DFT results

When H_i in WMoTe2Se2 [P-6m2] (in the growth regime where the defect forms most readily) is calculated with r²SCAN+rVV10 with HSE06 band edges, the defect formation energy of the +1 charge state for EF at the valence band edge is 0.29 eV and the defect formation energy of the 0 charge state for EF at the valence band edge is 1.31 eV. When Mn_Li in beta-lithium orthotantalate (Wyckoff position 8f (0.18, 0.38, 0.36), at the chemical potential limit most favorable to the defect) is calculated with r²SCAN with HSE06 band edges, the defect formation energy of the -3 charge state for EF at the valence band edge is 18.50 eV and the defect formation energy of the -4 charge state for EF at the valence band edge is 24.35 eV.